| Compound | Method | Thermal expansion coefficient along the a axis at 300 K [×10⁻⁶ K⁻¹] | Thermal expansion coefficient along the b axis at 300 K [×10⁻⁶ K⁻¹] | α_c(300 K) [×10⁻⁶ K⁻¹] | observed |
|---|---|---|---|---|---|
| rhombohedral bismuth ferrite | r2SCAN+U | 7.1 | 7.1 | 12.9 | BiFeO3 (R3c): linear thermal expansion coefficient = 19 10⁻⁶/K (out-of-plane, polycrystalline film on Pt/Si substrate, under in-plane compressive stress, XRD) |